Simulation summary

PdRe3Ti3W3 [P4/mmm, #123], (111) face by DFT (r2SCAN) → surface energy 3.2 J/m²
Al2As4In3Sb [Imm2, #44], (010) face, d_slab = 8.5 Å by PET-OMAD-S (machine-learned potential) → surface energy 0.6 J/m²
Mg2AuGa8 [P4/mmm], (111) surface by DFT (r2SCAN) → surface energy 0.6 J/m²
scandium orthovanadate (ScVO4) [Cmcm, #63], (001) face, terminated by a half layer of Sc over O by DFT (r2SCAN) → surface energy 0.9 J/m²